At the r2SCAN level, WSr2O5 (#5) shows a volume of the unit cell (Z = 2) of 278.7 Å³.
At the PBEsol level, C (Fd-3m) shows a volume of the unit cell of 44.93 Å³ and a number of atoms in the cell of 8.
At the r2SCAN level, MgPdAs (P63/mmc) shows a volume of the unit cell of 103.9 Å³ and a number of formula units Z of 2.
According to r2SCAN, Cu2SnBaP2 (#164) has a volume of the unit cell (6 atoms) of 125.5 Å³.
At the PET-OMat-S (machine-learned potential) level, WNbB2 (#38) shows a volume of the unit cell of 87.80 Å³, a number of atoms in the cell of 8 and a volume per atom of 10.98 Å³.
At the PBEsol level, BaAlBr6 (Fm-3m) shows a volume of the unit cell (Z = 4) of 1418 Å³ and a volume per atom of 44.32 Å³.
According to r2SCAN, Ag4NiPa (#11) has a volume of the unit cell of 1257 Å³ and a number of formula units Z of 12.
According to r2SCAN, AlZn2NO2 (#36) has a volume of the unit cell of 271.5 Å³ and a number of atoms in the cell of 24.